- monoclinic Li3IBr2 (Cc): r²SCAN+rVV10 convex hull distance ΔE_hull 17 meV atom⁻¹, E_coh 3.14 eV/atom, mass density 3.17 g/cm³, ΔEf with SOC -1.589 eV/atom
- trigonal MgCd5P2Cl6 (P-3m1): r²SCAN+rVV10 convex hull distance ΔE_hull 13 meV atom⁻¹, E_coh 2.81 eV/atom, mass density 4.11 g/cm³
- rhombohedral KAtF2 (R-3m): r²SCAN convex hull distance ΔE_hull 98 meV atom⁻¹, mass density 4.44 g/cm³, ΔEf with SOC -2.045 eV/atom
- tetragonal lead actinium indium chloride PbAcInCl6 (P4_2nm): r²SCAN+rVV10 convex hull distance ΔE_hull 141 meV atom⁻¹, E_coh 3.83 eV/atom, mass density 3.94 g/cm³, ΔEf with SOC -1.848 eV/atom
- orthorhombic bismuth niobium oxide Bi5Nb3O15 (Pnc2): r²SCAN+rVV10 convex hull distance ΔE_hull 14 meV atom⁻¹, E_coh 5.42 eV/atom, mass density 8.03 g/cm³, ΔEf with SOC -2.029 eV/atom
- CdMn3I8 (R-3m): r²SCAN+U+rVV10 convex hull distance ΔE_hull 2 meV atom⁻¹, mass density 5.18 g/cm³, ΔEf with SOC -0.794 eV/atom
- monoclinic titanium rhodium iridium antimonide Ti2RhIrSb2 (Pm): r²SCAN convex hull distance ΔE_hull 0.0 meV atom⁻¹, E_coh 5.44 eV/atom, mass density 9.19 g/cm³, ΔEf with SOC -0.931 eV/atom
- trigonal strontium magnesium sulfide Sr2MgS3 (P-3m1): r²SCAN convex hull distance ΔE_hull 71 meV atom⁻¹, E_coh 4.49 eV/atom, mass density 3.41 g/cm³
- maricite sodium nickel orthophosphate (Pnma): r²SCAN+U convex hull distance ΔE_hull 0.0 meV atom⁻¹, mass density 3.99 g/cm³
- triclinic AgPb(BF4)F2 (P1): r²SCAN+rVV10 convex hull distance ΔE_hull 60 meV atom⁻¹, E_coh 4.48 eV/atom, mass density 5.48 g/cm³, ΔEf with SOC -2.454 eV/atom
- monoclinic hafnium tin sulfide HfSnS4 (C2/m): r²SCAN+rVV10 convex hull distance ΔE_hull 61 meV atom⁻¹, E_coh 4.85 eV/atom, mass density 5.13 g/cm³, ΔEf with SOC -1.099 eV/atom
- CsK4Pu3O12 (C2/m): r²SCAN+U convex hull distance ΔE_hull 71 meV atom⁻¹, mass density 5.91 g/cm³